Calculated properties

Within HSE06+D3, LiP5 (space group Pna2_1) is found to have a total magnetic moment of 0.00 μB per formula unit. Cs2PdAs2 (space group Cmcm) was studied in GGA-PBE, where its total magnetic moment equals 0.00 μB per formula unit. Within r²SCAN+SOC, IrWO5 (space group I4mm) (remark: another spin order may be lower) is found to have a total magnetic moment of 2.12 μB per formula unit. HgBeCrF4 (space group P42/mmc) was studied in r²SCAN+rVV10, where its total magnetic moment equals 0.00 μB per formula unit. MgMnC2O6 (space group R-3) was studied in r²SCAN (remark: other calculations of this phase find no net moment), where its total magnetic moment equals 5.0 μB per formula unit. Within r²SCAN+rVV10, Ag2ZnSiS4 (space group I-42m) is found to have a total magnetic moment of 0.00 μB per formula unit. Ba3Y2Ir2O12 (space group Pn-3m) was studied in r²SCAN (remark: the magnetic order is undecided), where its total magnetic moment equals 0.00 μB per formula unit. Within r²SCAN+D4, PtGaI5Cl2 (space group P-1) is found to have a total magnetic moment of 0.00 μB per formula unit. VCo3 (space group I4/mmm) was studied in LDA (remark: another spin order may be lower), where its total magnetic moment equals 1.54 μB per formula unit. Y3Pd2Si3 (space group Cmcm) was studied in r²SCAN, where its total magnetic moment equals 0.00 μB per formula unit. Cs2CO3 (space group P63/mmc) was studied in r²SCAN, where its total magnetic moment equals 0.00 μB per formula unit. Within r²SCAN+U, ZnCrF5 (space group C2/c) is found to have a total magnetic moment of 0.00 μB per formula unit. CdSb2O4 (space group P2_1/m) was studied in r²SCAN+D4, where its total magnetic moment equals 0.00 μB per formula unit. BaNd3ON3 (space group P4/mmm) was studied in r²SCAN (remark: 4f moments left out), where its total magnetic moment equals 0.00 μB per formula unit. Mo2IrO6 (space group P-3m1) was studied in SCAN (remark: not the ground state), where its total magnetic moment equals 3.94 μB per formula unit. Within r²SCAN+U, Ca2CoTeO6 (space group P21/c) is found to have a total magnetic moment of 0.00 μB per formula unit.